Calculations on Nb$_{3}$C (niobium carbide) (Cmcm, no. 63) (on the lattice of V3C) with r2SCAN yield a density of electronic states g(E) within roughly 0.2 eV on either side of the Fermi level of 0.424 states/eV per atom.
Calculations on NaHgBr3 (Pm-3m) with PBEsol yield a density of electronic states g(E) within roughly 0.2 eV on either side of the Fermi level of 0.170 states/eV per atom.
With mBEEF, we obtain for CoIrGe$_{2}$ (cobalt iridium germanide) (P2$_{1}$, no. 4) a density of electronic states g(E) within roughly 0.2 eV on either side of the Fermi level of 0.325 states/eV per atom.
Calculations on FeAlGe (P4/nmm) with r2SCAN yield a density of electronic states g(E) within roughly 0.2 eV on either side of the Fermi level of 0.525 states/eV per atom.